{"formula": "Ba0.5Sr0.5TiO3/NaTaO3 heterostructure on K0.5Ag0.5TaO3(001)", "xc": "a dielectric-dependent hybrid + spin-orbit coupling", "remark": "this method failed a lab check: barrier for electrons", "conduction band discontinuity ΔEc (positive if higher in NaTaO3) [eV]": 0.408}